First-principles data

Calculations on the tetragonal Hf₄PdBa₅O₁₄(001) surface (space group P4/m) with r²SCAN+rVV10 (remark: may be polar) yield a surface formation energy of 1.54 J m-2.
Calculations on the (011) surface of Ca3Ni3Ga8 (space group Immm) (no spin) with DFT (r2SCAN) yield a surface formation energy of 1.11 J m-2.
With DFT (LDA), we obtain for the tetragonal CdRh₂La₂(201) surface (space group P4/mbm) a surface formation energy of 0.99 J m-2.
Calculations on the (001) surface of Er2Mg2Ru (space group I4/mmm) with DFT (r2SCAN) yield a surface formation energy of 0.81 J m-2.
With r²SCAN+rVV10, we obtain for the tetragonal InMgYS₄(001) surface (space group P4₁22) a surface formation energy of 0.73 J m-2.
With r²SCAN+D3(BJ)-ATM, we obtain for the tetragonal SnAg₃(100) surface (space group I4/mmm) (thickness t = 6.3 Å) a surface formation energy of 1.02 J m-2.
With DFT (r2SCAN), we obtain for the orthorhombic HfSc₃Ca₂O₈(010) surface (space group Pmn2₁) a surface formation energy of 0.94 J m-2.
With DFT (r2SCAN), we obtain for the orthorhombic AlScGe(001) surface (space group Cmcm) (terminated by half a layer of Al, with ScGe beneath) a surface formation energy of 1.21 J m-2.